Calculated properties

Formula, Symmetry, Method, Result
Y2W, I4/mmm, HSE03, unit-cell volume (6 atoms) 159.2 Å³; volume per atom 26.53 Å³
tantalum ditelluride (TaTe2), R3m, r2SCAN+rVV10, "unit-cell volume (hexagonal axes, Z = 3) 247.3 Å³"
TaMoCo6, P4/mmm, PBE, unit-cell volume 94.08 Å³; number of formula units Z 1; volume per atom 11.76 Å³
TaSi2C3, P3m1, PBE, unit-cell volume 141.3 Å³; number of atoms in the cell 12; volume per atom 11.78 Å³